DFT results

formula & symmetry & system & experimental value & theory & constant-volume heat capacity at 298 K (PBEsol, harmonic approximation) [J/(mol K)] \\
\hline
hexagonal Tm$_3$Lu$_3$AuBi$_2$ & P$\bar{6}$2m & - & - & PBEsol, harmonic, at constant volume & 221.4 \\
tetragonal ThAu$_2$Si$_2$ & I4/mmm & element: Au & - & PBEsol, harmonic, at constant volume & 116.0 \\
trigonal SrHgSbH & P3m1 & element: Sr & - & PBEsol, harmonic, at constant volume & 83.6 \\
Mg2CoMoO6 & R3 & - & - & PBEsol, harmonic, at constant volume & 193 \\
cubic LiRh$_2$Ge & Fm$\bar{3}$m & - & - & PBEsol, harmonic, at constant volume & 86.8 \\
tetragonal Sm$_2$InGe$_2$ & P4/mbm & - & - & PBEsol, harmonic, at constant volume & 121.0 \\
cubic ErMg$_3$ & Fm$\bar{3}$m & - & - & PBEsol, harmonic, at constant volume & 94.0 \\
hexagonal Ra$_3$Ba & P6$_3$/mmc & - & - & PBEsol, harmonic, at constant volume & 99.2 \\
epsilon-In$_2$S$_3$ & - & - & In2S3 (I41/amd): heat capacity = 118 J/(mol K) (298.15 K) & PBEsol, harmonic, at constant volume & 115.0 \\
orthorhombic RbLa$_2$CuTeS$_3$ & Cmcm & element: Rb & - & PBEsol, harmonic, at constant volume & 189.6 \\
hexagonal PrPtSb & P6$_3$mc & - & - & PBEsol, harmonic, at constant volume & 72.9 \\
AlB2-type ThAl$_2$ & - & - & - & PBEsol, harmonic, at constant volume & 67.8 \\
YPd2Ge2 & I4/mmm & element: Ge & - & PBEsol, harmonic, at constant volume & 119.0 \\
LuCuSn & P63mc & - & - & PBEsol, harmonic, at constant volume & 72.3 \\
eta-MgZn$_2$ & P6$_3$/mmc & - & heat capacity = 74.6 J/(mol K) (298 K) & PBEsol, harmonic, at constant volume & 71.1 \\
tetragonal Ba$_2$Y$_5$Mg$_6$ & I4/mmm & element: Ba & - & PBEsol, harmonic, at constant volume & 311 \\
tetragonal TaBe$_2$B$_2$ & I4/mmm & - & - & PBEsol, harmonic, at constant volume & 80.0 \\
tetragonal BaHoNi$_2$O$_5$ & P4/mmm & - & - & PBEsol, harmonic, at constant volume & 186.3 \\
orthorhombic YO(OH) & Pmn2$_1$ & - & - & PBEsol, harmonic, at constant volume & 69.6 \\
SrPt3P & P4mm & - & - & PBEsol, harmonic, at constant volume & 117.5 \\
KPtGa2 & R-3m & element: K & - & PBEsol, harmonic, at constant volume & 96.4 \\
rhombohedral LiMn$_2$FeO$_6$ & R3 & - & - & PBEsol, harmonic, at constant volume & 185 \\
orthorhombic WNiB$_2$ & Pnma & element: Ni & - & PBEsol, harmonic, at constant volume & 72.0 \\
hexagonal Sr$_2$Pd$_3$Ag & P6$_3$/mmc & - & - & PBEsol, harmonic, at constant volume & 145.8 \\
Zr6RuSn2 & P-62m & - & - & PBEsol, harmonic, at constant volume & 215.1 \\
rhombohedral NaLuO$_2$ & R$\bar{3}$m & element: Na & - & PBEsol, harmonic, at constant volume & 84.4 \\
hexagonal ZrRuSb & P6$_3$mc & element: Sb & - & PBEsol, harmonic, at constant volume & 71.4 \\
trigonal NaLi$_2$S & P$\bar{3}$m1 & element: Na, at: M & - & PBEsol, harmonic, at constant volume & 87.6 \\
cubic perovskite CsCaF$_3$ & - & - & - & PBEsol, harmonic, at constant volume & 114.5 \\
tetragonal LiLaSbAs & P4/nmm & - & - & PBEsol, harmonic, at constant volume & 92.4 \\
tetragonal LaRhGe & I4$_1$md & - & - & PBEsol, harmonic, at constant volume & 72.0 \\
rhombohedral PbMgO$_3$ & R3c & element: Pb & - & PBEsol, harmonic, at constant volume & 99.5 \\